First-principles data

dmitryivanovite (CaAl2O4), holes in the valence band by r2SCAN with spin–orbit coupling (remark: The holes are so heavy that they may hop rather than move in bands, which the calculation assumes) -> maximum S²σ/τ at 300 K 1.7 ×10¹⁰ W/(m K² s), maximum S²σ/τ at 600 K 2.6 ×10¹⁰ W/(m K² s), maximum S²σ/τ at 900 K 3.2 ×10¹⁰ W/(m K² s)
As2Se3 (P-1), electrons by r2SCAN with spin–orbit coupling -> maximum S²σ/τ at 300 K 8.2 ×10¹⁰ W/(m K² s), maximum S²σ/τ at 600 K 17 ×10¹⁰ W/(m K² s), maximum S²σ/τ at 900 K 21 ×10¹⁰ W/(m K² s)
HfS2 (Fd-3m), holes by r2SCAN with spin–orbit coupling (remark: The undoped crystal's own electrons and holes change the coefficient by 10 μV/K or more up to 10¹⁸ per cm³ at 900 K, and the second set's often at heavier doping and lower temperature too. Those values hang on the gap, and on giving electrons and holes the same relaxation time. r2SCAN usually makes a gap too narrow. HSE06 gives these bands a gap of 1.37 eV) -> peak relaxation-time-normalized power factor at 300 K with S at least 100 μV K⁻¹ in absolute value 8.2 ×10¹⁰ W/(m K² s)
orthorhombic Sr3In2P4 (strontium indium phosphide) (Pnnm), holes in the valence band by HSE06 with spin–orbit coupling -> maximum S²σ/τ at 300 K 6.2 ×10¹⁰ W/(m K² s), maximum S²σ/τ at 600 K 17 ×10¹⁰ W/(m K² s), maximum S²σ/τ at 900 K 31 ×10¹⁰ W/(m K² s)
Rb2LaNb2O7Cl (P4/mmm), electrons by HSE06 with spin–orbit coupling -> maximum S²σ/τ at 300 K 5.9 ×10¹⁰ W/(m K² s), maximum S²σ/τ at 600 K 14 ×10¹⁰ W/(m K² s), maximum S²σ/τ at 900 K 21 ×10¹⁰ W/(m K² s)
BiRuTe (P21/c), holes by r2SCAN with spin–orbit coupling (remark: The undoped crystal's own electrons and holes change the coefficient by 10 μV/K or more up to 10¹⁹ per cm³ at 600 K and up to 10²⁰ at 900 K, and the second set's often at heavier doping and lower temperature too. Those values, of which some even have their sign reversed, hang on the gap, and on giving electrons and holes the same relaxation time. r2SCAN usually makes a gap too narrow. HSE06 gives these bands a gap of 0.76 eV) -> peak relaxation-time-normalized power factor at 300 K with S at least 100 μV K⁻¹ in absolute value 8.9 ×10¹⁰ W/(m K² s)
rhombohedral NaDySe2 (sodium dysprosium selenide) (R-3m), conduction-band electrons by HSE06 hybrid DFT -> maximum S²σ/τ at 300 K 12 ×10¹⁰ W/(m K² s), maximum S²σ/τ at 600 K 33 ×10¹⁰ W/(m K² s), maximum S²σ/τ at 900 K 61 ×10¹⁰ W/(m K² s)
rhombohedral Ba3(AsO4)2 (R-3m), conduction-band electrons by HSE06 with spin–orbit coupling -> maximum S²σ/τ at 300 K 2.6 ×10¹⁰ W/(m K² s), maximum S²σ/τ at 600 K 7.3 ×10¹⁰ W/(m K² s), maximum S²σ/τ at 900 K 13 ×10¹⁰ W/(m K² s)